DFT results

crystal, space group, method, remark, result
CuTi₂Sb₃, P-4m2, r2SCAN+SOC, -, cell volume (6 atoms) 118.6 Å³
TiTa₂Mo, F-43m, PET-OMat-S (machine-learned potential), -, cell volume (16 atoms) 274.9 Å³
MnN (manganese mononitride), P6₃/mmc, SevenNet-0 (machine-learned potential), not the ground state, cell volume (Z = 2) 34.73 Å³; volume per atom 8.682 Å³
WV₂S₂Se₄, Cm, HSE06+D3(BJ), -, cell volume (Z = 2) 324.0 Å³
Sc₂Zr₂O₇, Fd-3m, DFT (r2SCAN), -, cell volume (Z = 8) 1062 Å³
Ba2CrSe3, Pnma, r2SCAN+rVV10, -, cell volume (Z = 4) 715.9 Å³
MnRuP₄, P2/m, hybrid DFT (HSE06), -, cell volume (Z = 1) 82.44 Å³; volume per atom 13.74 Å³
HgMg₂Zn₂SeTe₄, Cm, DFT (PBEsol), -, cell volume 1203 Å³; number of formula units Z 4
scheelite-type rubidium perrhenate, -, DFT (r2SCAN), -, cell volume (24 atoms) 450.6 Å³
Ga₄Al₃N₄As₃, Imm2, hybrid DFT (HSE06), -, cell volume (28 atoms) 420.8 Å³
MnCuSi₂, P2₁, PET-OMat-S (machine-learned potential), -, cell volume (8 atoms) 94.73 Å³
Mg₂MnPd₈, C2/m, DFT (r2SCAN), -, cell volume (22 atoms) 333.5 Å³
Ga₂InAsSb₂, Imm2, DFT (PBEsol), -, cell volume 341.2 Å³; number of formula units Z 2; volume per atom 28.43 Å³
sulvanite-type copper tantalum selenide, -, r2SCAN+rVV10, -, cell volume 176.9 Å³; number of formula units Z 1
Cu₂Al₂SbPCl₂, C2, DFT (PBE), -, cell volume (Z = 2) 415.3 Å³; volume per atom 25.96 Å³
La2ThH6, I4/mmm, DFT (r2SCAN), -, cell volume 262.6 Å³; number of atoms in the cell 18
Ge7Sn, P3m1, GFN1-xTB (tight binding), -, cell volume (8 atoms) 202.1 Å³; volume per atom 25.26 Å³
high-temperature hexagonal cesium copper trichloride, -, DFT (PBE), -, cell volume 281.8 Å³; number of atoms in the cell 10
CoPd₃, Pm-3m, SevenNet-0 (machine-learned potential), -, cell volume 58.32 Å³; number of atoms in the cell 4; volume per atom 14.58 Å³
Mn₄ZnC₂, Pnma, DFT (r2SCAN), -, cell volume (Z = 4) 300.4 Å³
Zn₃BeTe₄, P-43m, r2SCAN+rVV10, -, cell volume 213.0 Å³; number of atoms in the cell 8; volume per atom 26.63 Å³
CoNiSi4, P4/mmm, DFT (PBEsol), -, cell volume (6 atoms) 75.84 Å³
MgAuZn₂Se₄, I-42m, HISS, -, cell volume 385.8 Å³; number of formula units Z 2
Sr2NiO3Cl, P4/nmm, DFT (r2SCAN), -, cell volume 214.1 Å³; number of atoms in the cell 14
HfTiZrPd, P4mm, DFT (r2SCAN), -, cell volume (4 atoms) 75.82 Å³
CaPd₂Ge₂, P4/nmm, DFT (r2SCAN), -, cell volume 187.8 Å³; number of atoms in the cell 10
Nb2VFe3Ir3Ni3, P-1, DFT (PBEsol), doubtful, cell volume 151.9 Å³; number of formula units Z 1; volume per atom 12.65 Å³
LaMgIrSi₂, I4/mmm, DFT (PBE), -, cell volume (20 atoms) 402.2 Å³
Ti2WSi2, P4/mbm, hybrid DFT (HSE06), -, cell volume (Z = 2) 145.3 Å³
SrSi₂ (strontium disilicide), P4₃32, DFT (r2SCAN), -, cell volume 279.6 Å³; number of formula units Z 4; volume per atom 23.30 Å³
LaSb2, P4/nmm, DFT (r2SCAN), -, cell volume (6 atoms) 184.6 Å³
Ga4As3Bi, P-43m, DFT (LDA), -, cell volume (Z = 1) 193.8 Å³; volume per atom 24.23 Å³